At the BLYP+D3(BJ) level, CuF3 in P6322 (-1% biaxial strain in the (10-10) plane) shows a calculated E_gap of 0.00 eV.